Mn2CoZn2 in I4/mmm | r2SCAN | G-modulus 67 GPa | elastic modulus 169 GPa
CsK2Sb in Fm-3m | GW (G0W0@PBE) | calculated energy gap 1.86 eV; vs expt.: band gap = 1.0 eV (cubic, AlCu2Mn type, p-type)
ScTaCN in P4/nmm | r2SCAN+rVV10 | free-carrier plasma frequency along the direction where it is highest 5.98 eV | difference between the maximum and minimum plasma frequencies 4.84 eV
magnesium thiocyanate (Mg(SCN)2) in C2/m | HSE06 | calculated energy gap 5.10 eV
Bi2SbS3 in P3m1 | PBE+D3(BJ) | calculated density 6.781 g/cc | average nearest-neighbor distance 2.802 Å | unit-cell edge length a 4.061 Å | unit-cell parameter c 21.80 Å | mean distance between the S site and its first-shell neighbors 2.894 Å
Ba2Mg(BO3)2 in R-3m | r2SCAN | ΔE_f -3.02 eV per atom
rubidium lead bromide (RbPbBr3) in R-3 | r2SCAN+rVV10 | calculated density 4.41 g/cc | energy relative to competing phases 52 meV/atom | cohesive energy per atom 3.08 eV per atom
Sr4Te3O in Pm-3m | HSE06@PBE | calculated energy gap 2.70 eV
Janus SnSSe in P3m1, sheet, 2 layers | MACE-MPA-0+D3(BJ) (machine-learned potential) | cleavage energy 0.38 J/m²
KTlSe2 in I4/mcm | r2SCAN | mean atomic volume 29.6 Å³/atom
NiAs-type aluminum phosphide in P6_3/mmc | r2SCAN | plasma energy ħω_p (r2SCAN) 3.10 eV | line resistivity at 8 nm linewidth and 300 K (square cross-section, r2SCAN) 47.7 μΩ·cm | phonon contribution to the resistivity at 77 K (Ziman formula, r2SCAN meta-GGA) 3.23 μΩ·cm | temperature coefficient of the phonon-limited resistivity at 300 K in r2SCAN 0.40 % per K | Drude momentum relaxation time at T = 300 K calculated with r²SCAN 14.6 fs | r2SCAN electrical resistivity anisotropy ratio (max/min) 1.8
RhPtAl2 in P4/mmm | r2SCAN | total magnetic moment per atom 0.00 μB/atom
RbAuSnPo3 in P4cc | r2SCAN+rVV10 | calculated density 7.60 g/cc | energy relative to competing phases 42 meV/atom | cohesive energy per atom 2.92 eV per atom
Li2AgBiSe3 in R3m | r2SCAN+rVV10 | calculated density 6.03 g/cc | energy relative to competing phases 32 meV/atom | cohesive energy per atom 3.21 eV per atom
ScMg2H6 in I4/mmm | PBE | calculated density 2.05 g/cc | energy relative to competing phases 70 meV/atom | cohesive energy per atom 2.58 eV per atom | D(E_F) 0.18 per eV per atom
TlAg4CuSe3 in Aem2 | r2SCAN | calculated density 8.07 g/cc | energy relative to competing phases 23 meV/atom | cohesive energy per atom 2.97 eV per atom